{"formula": "Mn-Fe-Co compound MnFeCo₆", "sg": "Amm2, #38", "case": "pair: Fe Mn", "xc": "a learned potential", "minimum ΔE_swap for one atom pair (MLIP energies and geometries, no DFT relaxation) [eV]": -0.03, "MLIP energy of the most stable alternative ordering relative to the crystal (smallest cells, or any cell if clearly below the crystal, relaxed with the MLIP but not DFT) [meV atom⁻¹]": -2}